DFT-r2SCAN gives PrZrIr [P4/nmm] a bulk modulus of 102 GPa.

DFT-r2SCAN predicts that Y2(SO4)3 [R-3c] has a bulk modulus of 49 GPa.

PET-OMAD-S (machine-learned potential) gives Be2GeSiAs4 [Ama2] a bulk modulus of 72 GPa.

DFT-r2SCAN gives Fe5Co4Ge [C2/m] a bulk modulus of 185 GPa.

DFT-r2SCAN predicts that samarium hydroxide sulfate (Sm(SO4)(OH)) [P21/c] has a bulk modulus of 94 GPa.

DFT-r2SCAN gives Y3Ni7P4 [C2/m] a bulk modulus of 149 GPa.

DFT-PBEsol predicts that ScMoFe4 [F-43m] has a bulk modulus of 126 GPa.

LAK gives filled skutterudite CeOs4P12 a bulk modulus of 178 GPa. In the lab, CeOs4P12 (Im-3) shows a bulk modulus of 150 GPa (filled skutterudite, LaFe4P12 type, x-ray diffraction).